Simulation summary

At the r2SCAN+rVV10 level, monoclinic Cu2CdSnTe3Se (Cm, #8) shows a hole mass (at 15° from the normal to the bc plane) of 0.32 m_e, a hole mass (at 15° from c) of 0.67 m_e and a hole mass (along b) of 1.3 m_e.
At the r2SCAN level, trigonal lithium barium phosphate (P31c, #159) shows a hole mass (in the ab plane) of 4.5 m_e and a hole mass (along c) of 1.6 m_e.
At the r2SCAN+rVV10 level, TlCrGeSe3 (P21/m) shows a hole mass (along b) of 0.20 m_e, a hole mass (at 2° from a) of 0.37 m_e and a hole mass (at 2° from the normal to the ab plane) of 6.9 m_e.
According to r2SCAN+rVV10, C14H12CoN4 (C2/c) has a hole mass (at 3° from a) of 0.87 m_e, a hole mass (at 3° from the normal to the ab plane) of 6.3 m_e and a hole mass (along b) of 7.7 m_e.
At the r2SCAN level, Ca4YbO(BO3)3 (Cm) shows a hole mass (along c) of 2.0 m_e.
At the r2SCAN+U level, triclinic MnTaO3F (P-1, #2) shows a hole mass (at 13° from b) of 6.3 m_e, a hole mass (at 19° from a) of 8.2 m_e and a hole mass (at 16° from the normal to the ab plane) of 9.1 m_e.
At the r2SCAN level, InGaS3 (P61) shows a hole mass (in the ab plane) of 5.5 m_e and a hole mass (along c) of 2.1 m_e.
At the r2SCAN+rVV10 level, orthorhombic Rb2MoSe4 (Pnma, #62) shows a hole mass (along b) of 0.60 m_e, a hole mass (along c) of 2.0 m_e and a hole mass (along a) of 3.4 m_e.
According to r2SCAN+U, orthorhombic BiCrO4 (Cmcm, #63) has a hole mass (along c) of 3.3 m_e, a hole mass (along a) of 4.3 m_e and a hole mass (along b) of 4.4 m_e.
At the r2SCAN+rVV10 level, monoclinic Ge2SiS4 (P21/c, #14) shows a hole mass (at 6° from the normal to the bc plane) of 0.95 m_e, a hole mass (along b) of 3.5 m_e and a hole mass (at 6° from c) of 5.3 m_e.
According to r2SCAN, tetragonal Na2USiO6 (P42/m, #84) has a hole mass (in the ab plane) of 4.5 m_e and a hole mass (along c) of 1.7 m_e.
At the r2SCAN+U level, RhTiF6 (P-1) shows a hole mass (at 29° from the normal to the ac plane) of 4.8 m_e and a hole mass (at 11° from c) of 11 m_e.
According to r2SCAN, tetragonal tritin tetroxide (P42/mbc, #135) has a hole mass (in the ab plane) of 1.4 m_e and a hole mass (along c) of 1.4 m_e.
At the r2SCAN level, 54R-zinc sulfide shows a hole mass (in the ab plane) of 1.1 m_e and a hole mass (along c) of 3.0 m_e. In the lab, ZnS (phase not stated) shows a hole mass of 1.4 m_e (along c). In the lab, ZnS (wurtzite, P63mc) shows a hole mass of 0.49 m_e (in the basal plane, top valence band (Γ9)).
At the r2SCAN level, monoclinic La2MnZrS6 (P21/c, #14) shows a hole mass (at 15° from c) of 2.0 m_e, a hole mass (along b) of 4.3 m_e and a hole mass (at 15° from the normal to the bc plane) of 5.8 m_e.
At the r2SCAN+rVV10 level, tetragonal AgInSnTe4 (I-4, #82) shows a hole mass (in the ab plane) of 0.43 m_e and a hole mass (along c) of 0.55 m_e.